Simulation summary

Y6Fe9Al5 (#140) by r²SCAN → shortest Fe–Fe distance 2.42 Å, closest Fe–Al contact distance 2.49 Å, closest Y–Fe contact distance 3.06 Å, closest Y–Al contact distance 3.20 Å
Ba2FeCmO6 (#225) by r2SCAN+U → closest Fe–O contact distance 1.98 Å, shortest Cm–O bond length 2.18 Å, closest Ba–O contact distance 2.94 Å